| Crystal | Symmetry | Theory | Result |
|---|---|---|---|
| trigonal Ti5TaAl2C4 | P-3m1, #164 | HISS | unit cell volume (Z = 1) 150.4 Å³ |
| tetragonal HfTiGe2O8 | I-4m2, #119 | PBE | unit cell volume (24 atoms) 275.8 Å³; volume per atom 11.49 Å³ |
| Cs3As | P63/mmc | r2SCAN | unit cell volume (Z = 2) 377.1 Å³ |
| tetragonal Cs3Mg2Cl7 | I4/mmm, #139 | r2SCAN | unit cell volume (Z = 2) 703.2 Å³ |
| NbNi2In | Fm-3m | PET-OMat-S (machine-learned potential) | unit cell volume 237.1 Å³; number of atoms in the cell 16; volume per atom 14.82 Å³ |
| Fe3IrAl4 | P4/mmm | MACE-MPA-0 (machine-learned potential) | unit cell volume 98.17 Å³; number of atoms in the cell 8; volume per atom 12.27 Å³ |
| alpha-CaH2 | - | r2SCAN | unit cell volume 142.1 Å³; number of formula units Z 4; volume per atom 11.84 Å³ |
| orthorhombic GdY2Ag3In3 | Amm2, #38 | PBEsol | unit cell volume 406.8 Å³; number of atoms in the cell 18; volume per atom 22.60 Å³ |